First-principles data

Calculations on the RuB2(100) [Pmmn]/MgH2(100) [P42/mnm] interface, coincidence cell 2 with r2SCAN+rVV10 yield a shortest distance across of 1.22 Å and an interface dipole of 1.24 eV.
Calculations on the Ti5Si4(001) [P41212]/Ba2ZrO4(001) [I4/mmm] interface with r2SCAN+rVV10 yield a shortest distance across of 1.91 Å and an interface dipole of 3.16 eV.